Simulation summary

At the r2SCAN+U level, F$_4$LiNi (P2$_1$/c, monoclinic) shows a Ni magnetic moment of 0.97 μ_B.

At the DFT (r2SCAN) level, AgCu$_2$O$_{10}$S$_2$ (C2/m, monoclinic) shows a Cu magnetic moment of 0.06 μ_B.

According to r2SCAN+U+rVV10, Br$_6$IrKNi (P312, trigonal) has a Ni magnetic moment of 1.64 μ_B and a Br magnetic moment of 0.04 μ_B.

According to r2SCAN+U, Sr$_4$CmTi$_5$O$_{15}$ (C2/m, monoclinic) has a μ$_{Cm}$ of 6.66 μ_B.